r2SCAN shifted to the HSE06 gap gives Ra2OsO6 in Fm-3m a direct absorption coefficient at 589 nm of 0.00 per μm and a theoretical maximum power conversion efficiency of a 0.5 μm thick solar cell from direct absorption of 10.5 %.